SSe₃TaW (Pm) | r2SCAN+rVV10 | density of states within about 0.4 eV of the Fermi level: 0.463 states/eV per atom
GaMgZn (P6₃/mmc) | DFT-HSE06 | elastic constant C33: 63.65 GPa | elastic constant C44: 10.04 GPa | Poisson's ratio (Hill average): 0.374 | longitudinal speed of sound in a polycrystal: 3.969 km/s | transverse speed of sound in a polycrystal: 1.782 km/s | elastic Debye temperature: 229.0 K
GeInO₃ (P-31m), (10-10) facet, 9.2 Å thin film | DFT-HSE06 | mean distance to the nearest neighbour: 1.845 Å | distance between the film's outermost nuclei: 7.592 Å | shortest distance between two atoms: 1.774 Å
BaBi₂O₄ (C2/m), fluorine on the oxygen site (F(O)), 4i site at (0.34, 0, 0.58), under the growth conditions most favorable for the defect | r2SCAN+rVV10 with HSE06 band edges | formation energy with Fermi level at valence band top (charge +1): -1.90 eV | formation energy with Fermi level at valence band top (charge 0): 1.54 eV | formation energy with Fermi level at valence band top (charge -1): 4.62 eV
Tl3LaPu2Se6 (C2/m) | r2SCAN+rVV10 | electron density of states mass: 12 m_e | effective density of conduction states at 300 K: 1e+21 per cm³ | distance to the next conduction band of its spin: 0.01 eV | hole mass: 23 m_e | hole density of states mass: 7.7 m_e | effective density of valence states at 300 K: 5.3e+20 per cm³
YCuS2 (P212121) | DFT-r2SCAN | largest Pockels coefficient: 2.07 pm/V | largest n3r: 43.9 pm/V | largest n3r over the permittivity along the field: 2.65 pm/V
MgPd12Ga3 (P4/mmm) | DFT-r2SCAN | unscreened plasma energy of free electrons: 4.32 eV | least unscreened plasma energy over polarisations: 3.84 eV | plasmonic quality −ε1/ε2 at 633 nm: 0.09 | sunlight absorbed by an opaque piece: 36 % | daylight through a 10 nm film: 16 % | width of hyperbolic range: 0.00 eV
Cm(CN₂)Cl (P2₁/m) | DFT-r2SCAN | energy above hull: 0.0 meV/atom | cohesive energy: 5.76 eV/atom | density: 7.13 g/cm³ | net moment: 0.00 μB per formula unit | formation energy with spin-orbit coupling: -1.293 eV/atom
Ag₄Bi₃GeTe₈ (R-3m) | r2SCAN+rVV10 | mean interband ε2 from 800 to 2500 nm: 7.0
RuTi₅ (Cmmm) | DFT-HSE06 | density of states within about 0.2 eV of the Fermi level: 0.725 states/eV per atom
Ba₃Ga₄O₉ (P-1) | DFT-r2SCAN | shear modulus: 27.0 GPa | Young's modulus: 72.5 GPa | Poisson ratio: 0.34 | density: 5.17 g/cm³ | hydrostatic bulk modulus: 75.1 GPa | universal anisotropy index: 0.77
C₁₆H₂₁NOTi (P-1) | r2SCAN+rVV10 shifted to the HSE06 gap | refractive index at long wavelengths: 1.81 | electronic permittivity: 3.28 | refractive index at 589 nm: 1.87 | birefringence at long wavelengths: 0.227 | birefringence at 589 nm: 0.282 | Abbe number: 18
GaNaS₄Si (Cmcm) | DFT-r2SCAN | electron density of states mass: 0.56 m_e | effective density of conduction states at 300 K: 1e+19 per cm³ | distance to the next conduction band: 0.37 eV | hole mass: 1.4 m_e | hole density of states mass: 4.2 m_e | effective density of valence states at 300 K: 2.2e+20 per cm³
InLaPt (Pnma) | DFT-r2SCAN | unscreened plasma energy of free electrons: 2.99 eV | least unscreened plasma energy over polarisations: 2.35 eV | lowest plasmon: 12.44 eV | sunlight absorbed by an opaque piece: 43 % | daylight through a 10 nm film: 28 % | width of hyperbolic range: 0.00 eV
Ca3Ti2O7 (Cmc21) | DFT-r2SCAN | mean phonon frequency (Ca): 210 cm-1 | mean phonon frequency (Ti): 309 cm-1 | mean phonon frequency (O): 403 cm-1
CaBe2Ge2-type Co₂P₂U | DFT-r2SCAN | transverse speed of sound in a polycrystal: 3.053 km/s | elastic Debye temperature: 422.3 K